First-principles data

compound, symmetry, method, result
Cu3Zn3Te2O12, I213, DFT-r2SCAN, n-type DOS effective mass 6.0 m_e; effective conduction band density of states (300 K) 3.7e+20 cm^-3; separation between the lowest conduction band and the next one of the same spin 0.03 eV; hole eff. mass 16 m_e; DOS effective mass m*_DOS (holes) 9.4 m_e; effective density of states at the valence band edge at room temperature 7.2e+20 cm^-3
orthorhombic Cs3PO3F2, Fmm2, DFT-r2SCAN, n-type DOS effective mass 0.45 m_e; effective conduction band density of states (300 K) 7.6e+18 cm^-3; gap to the next-higher conduction band 1.01 eV; hole eff. mass 8.3 m_e; DOS effective mass m*_DOS (holes) 8.7 m_e; effective density of states at the valence band edge at room temperature 6.4e+20 cm^-3
triclinic MoWFe2Sr4O12, P-1, r2SCAN+U, n-type DOS effective mass 2.8 m_e; effective conduction band density of states (300 K) 1.2e+20 cm^-3; separation between the lowest conduction band and the next one of the same spin 0.47 eV; hole eff. mass 1.9 m_e; DOS effective mass m*_DOS (holes) 5.2 m_e; effective density of states at the valence band edge at room temperature 3e+20 cm^-3
monoclinic Sr3Se2I2, C2/m, r2SCAN+rVV10, n-type DOS effective mass 0.66 m_e; effective conduction band density of states (300 K) 1.3e+19 cm^-3; gap to the next-higher conduction band 1.26 eV; hole eff. mass 1.5 m_e; DOS effective mass m*_DOS (holes) 1.7 m_e; effective density of states at the valence band edge at room temperature 5.5e+19 cm^-3
monoclinic Pa2Li3NaTe6, C2/m, r2SCAN+rVV10, n-type DOS effective mass 4.2 m_e; effective conduction band density of states (300 K) 2.2e+20 cm^-3; separation between the lowest conduction band and the next one of the same spin 0.03 eV; DOS effective mass m*_DOS (holes) 22 m_e; effective density of states at the valence band edge at room temperature 2.6e+21 cm^-3; energy offset ΔE to the next same-spin valence band 0.03 eV
cubic MnCdTl2F6, Fm-3m, r2SCAN+U, n-type DOS effective mass 0.59 m_e; effective conduction band density of states (300 K) 1.1e+19 cm^-3; separation between the lowest conduction band and the next one of the same spin 0.19 eV; hole eff. mass 1.7 m_e; DOS effective mass m*_DOS (holes) 3.1 m_e; effective density of states at the valence band edge at room temperature 1.4e+20 cm^-3
hexagonal PbKSb, P63mc, r2SCAN+rVV10, n-type DOS effective mass 0.96 m_e; effective conduction band density of states (300 K) 2.4e+19 cm^-3; gap to the next-higher conduction band 0.13 eV; hole eff. mass 0.35 m_e; DOS effective mass m*_DOS (holes) 1.2 m_e; effective density of states at the valence band edge at room temperature 3.1e+19 cm^-3
monoclinic PuO2(O2)·4H2O, C2/c, r2SCAN+rVV10, n-type DOS effective mass 13 m_e; effective conduction band density of states (300 K) 1.1e+21 cm^-3; separation between the lowest conduction band and the next one of the same spin 0.01 eV; energy offset to the CBM of the other spin channel 0.37 eV; DOS effective mass m*_DOS (holes) 22 m_e; effective density of states at the valence band edge at room temperature 2.6e+21 cm^-3
triclinic C16H16FN3O4, P-1, r2SCAN+rVV10, n-type DOS effective mass 6.9 m_e; effective conduction band density of states (300 K) 4.5e+20 cm^-3; gap to the next-higher conduction band 0.18 eV; hole eff. mass 8.0 m_e; DOS effective mass m*_DOS (holes) 6.5 m_e; effective density of states at the valence band edge at room temperature 4.2e+20 cm^-3
trigonal CrMnKF6, P-31c, r2SCAN+U, n-type DOS effective mass 20 m_e; effective conduction band density of states (300 K) 2.3e+21 cm^-3; separation between the lowest conduction band and the next one of the same spin 0.00 eV; energy offset to the CBM of the other spin channel 0.86 eV; DOS effective mass m*_DOS (holes) 32 m_e; effective density of states at the valence band edge at room temperature 4.4e+21 cm^-3
C9H7BrCuN3O2, P-1, r2SCAN+rVV10, n-type DOS effective mass 3.7 m_e; effective conduction band density of states (300 K) 1.8e+20 cm^-3; gap to the next-higher conduction band 0.10 eV; hole eff. mass 4.9 m_e; DOS effective mass m*_DOS (holes) 5.9 m_e; effective density of states at the valence band edge at room temperature 3.6e+20 cm^-3
rhombohedral Np3PdCs2O12, R-3m, DFT-r2SCAN, n-type DOS effective mass 8.8 m_e; effective conduction band density of states (300 K) 6.6e+20 cm^-3; separation between the lowest conduction band and the next one of the same spin 0.00 eV; DOS effective mass m*_DOS (holes) 23 m_e; effective density of states at the valence band edge at room temperature 2.8e+21 cm^-3; energy offset ΔE to the next same-spin valence band 0.00 eV
La2Co2O3Se2, I4/mmm, DFT-r2SCAN, n-type DOS effective mass 7.4 m_e; effective conduction band density of states (300 K) 5e+20 cm^-3; separation between the lowest conduction band and the next one of the same spin 0.14 eV; hole eff. mass 19 m_e; DOS effective mass m*_DOS (holes) 15 m_e; effective density of states at the valence band edge at room temperature 1.4e+21 cm^-3
BaNiF6, R-3m, r2SCAN+U, n-type DOS effective mass 12 m_e; effective conduction band density of states (300 K) 9.9e+20 cm^-3; gap to the next-higher conduction band 0.00 eV; hole eff. mass 3.8 m_e; DOS effective mass m*_DOS (holes) 4.2 m_e; effective density of states at the valence band edge at room temperature 2.2e+20 cm^-3
monoclinic ScY2Rb3O6, C2/m, DFT-r2SCAN, n-type DOS effective mass 1.3 m_e; effective conduction band density of states (300 K) 3.5e+19 cm^-3; gap to the next-higher conduction band 0.86 eV; hole eff. mass 2.4 m_e; DOS effective mass m*_DOS (holes) 8.9 m_e; effective density of states at the valence band edge at room temperature 6.7e+20 cm^-3
monoclinic BaLa2Te5O14, C2/c, DFT-r2SCAN, n-type DOS effective mass 4.8 m_e; effective conduction band density of states (300 K) 2.7e+20 cm^-3; gap to the next-higher conduction band 0.00 eV; hole eff. mass 2.7 m_e; DOS effective mass m*_DOS (holes) 2.9 m_e; effective density of states at the valence band edge at room temperature 1.3e+20 cm^-3
orthorhombic UScCsSe5, Cmcm, r2SCAN+rVV10, n-type DOS effective mass 5.4 m_e; effective conduction band density of states (300 K) 3.1e+20 cm^-3; separation between the lowest conduction band and the next one of the same spin 0.00 eV; hole eff. mass 27 m_e; DOS effective mass m*_DOS (holes) 12 m_e; effective density of states at the valence band edge at room temperature 1.1e+21 cm^-3
tetragonal CdBa2S2I2, I4/mmm, r2SCAN+rVV10, n-type DOS effective mass 0.36 m_e; effective conduction band density of states (300 K) 5.4e+18 cm^-3; gap to the next-higher conduction band 1.39 eV; hole eff. mass 0.36 m_e; DOS effective mass m*_DOS (holes) 1.1 m_e; effective density of states at the valence band edge at room temperature 2.9e+19 cm^-3
rhombohedral AcCs2IO6, R-3m, DFT-r2SCAN, n-type DOS effective mass 0.75 m_e; effective conduction band density of states (300 K) 1.6e+19 cm^-3; gap to the next-higher conduction band 0.70 eV; hole eff. mass 15 m_e; DOS effective mass m*_DOS (holes) 8.3 m_e; effective density of states at the valence band edge at room temperature 6e+20 cm^-3
C18H12Br5Fe2N6S6, R3, r2SCAN+rVV10, n-type DOS effective mass 18 m_e; effective conduction band density of states (300 K) 2e+21 cm^-3; separation between the lowest conduction band and the next one of the same spin 0.00 eV; energy offset to the CBM of the other spin channel 1.54 eV; DOS effective mass m*_DOS (holes) 19 m_e; effective density of states at the valence band edge at room temperature 2.2e+21 cm^-3
Na3Mo(PO4)2, P-3m1, r2SCAN+U, n-type DOS effective mass 6.0 m_e; effective conduction band density of states (300 K) 3.7e+20 cm^-3; separation between the lowest conduction band and the next one of the same spin 0.10 eV; hole eff. mass 2.9 m_e; DOS effective mass m*_DOS (holes) 7.8 m_e; effective density of states at the valence band edge at room temperature 5.5e+20 cm^-3
monoclinic ZnCa2AsP, P21/m, DFT-r2SCAN, n-type DOS effective mass 0.53 m_e; effective conduction band density of states (300 K) 9.8e+18 cm^-3; gap to the next-higher conduction band 0.62 eV; hole eff. mass 0.40 m_e; DOS effective mass m*_DOS (holes) 0.54 m_e; effective density of states at the valence band edge at room temperature 9.9e+18 cm^-3
rhombohedral TiSc2CoO6, R3, r2SCAN+U, n-type DOS effective mass 15 m_e; effective conduction band density of states (300 K) 1.5e+21 cm^-3; separation between the lowest conduction band and the next one of the same spin 0.07 eV; hole eff. mass 21 m_e; DOS effective mass m*_DOS (holes) 25 m_e; effective density of states at the valence band edge at room temperature 3.1e+21 cm^-3
monoclinic C7H8Br3N, P21/c, r2SCAN+rVV10, n-type DOS effective mass 7.3 m_e; effective conduction band density of states (300 K) 4.9e+20 cm^-3; gap to the next-higher conduction band 0.00 eV; hole eff. mass 18 m_e; DOS effective mass m*_DOS (holes) 11 m_e; effective density of states at the valence band edge at room temperature 9.5e+20 cm^-3
monoclinic BeLiCsH4, P21/m, DFT-r2SCAN, n-type DOS effective mass 2.3 m_e; effective conduction band density of states (300 K) 8.8e+19 cm^-3; gap to the next-higher conduction band 0.32 eV; hole eff. mass 1.9 m_e; DOS effective mass m*_DOS (holes) 3.7 m_e; effective density of states at the valence band edge at room temperature 1.8e+20 cm^-3
monoclinic SrBSe3, P21/c, r2SCAN+rVV10, n-type DOS effective mass 1.5 m_e; effective conduction band density of states (300 K) 4.4e+19 cm^-3; gap to the next-higher conduction band 0.00 eV; hole eff. mass 1.7 m_e; DOS effective mass m*_DOS (holes) 3.4 m_e; effective density of states at the valence band edge at room temperature 1.5e+20 cm^-3
monoclinic SnCs2OS2, C2/m, r2SCAN+rVV10, n-type DOS effective mass 0.47 m_e; effective conduction band density of states (300 K) 8e+18 cm^-3; gap to the next-higher conduction band 1.25 eV; hole eff. mass 2.5 m_e; DOS effective mass m*_DOS (holes) 4.8 m_e; effective density of states at the valence band edge at room temperature 2.7e+20 cm^-3
monoclinic MoWZn2O6, P21/c, r2SCAN+U, n-type DOS effective mass 0.84 m_e; effective conduction band density of states (300 K) 1.9e+19 cm^-3; separation between the lowest conduction band and the next one of the same spin 0.32 eV; energy offset to the CBM of the other spin channel 0.60 eV; hole eff. mass 3.6 m_e; DOS effective mass m*_DOS (holes) 3.3 m_e
rhombohedral NpCe3Sr3N8, R-3m, DFT-r2SCAN, n-type DOS effective mass 11 m_e; effective conduction band density of states (300 K) 9.6e+20 cm^-3; separation between the lowest conduction band and the next one of the same spin 0.00 eV; DOS effective mass m*_DOS (holes) 16 m_e; effective density of states at the valence band edge at room temperature 1.5e+21 cm^-3; energy offset ΔE to the next same-spin valence band 0.29 eV
Tl3YU2Te6, C2/m, r2SCAN+rVV10, n-type DOS effective mass 2.1 m_e; effective conduction band density of states (300 K) 7.4e+19 cm^-3; separation between the lowest conduction band and the next one of the same spin 0.00 eV; hole eff. mass 17 m_e; DOS effective mass m*_DOS (holes) 9.0 m_e; effective density of states at the valence band edge at room temperature 6.8e+20 cm^-3
brownmillerite Fe2Sr2O5, Pbcm, r2SCAN+U, n-type DOS effective mass 12 m_e; effective conduction band density of states (300 K) 1.1e+21 cm^-3; separation between the lowest conduction band and the next one of the same spin 0.00 eV; energy offset to the CBM of the other spin channel 0.01 eV; hole eff. mass 0.74 m_e; DOS effective mass m*_DOS (holes) 1.8 m_e
orthorhombic CaP6N12H4, Cmce, DFT-r2SCAN, n-type DOS effective mass 0.77 m_e; effective conduction band density of states (300 K) 1.7e+19 cm^-3; gap to the next-higher conduction band 0.00 eV; hole eff. mass 2.3 m_e; DOS effective mass m*_DOS (holes) 2.6 m_e; effective density of states at the valence band edge at room temperature 1.1e+20 cm^-3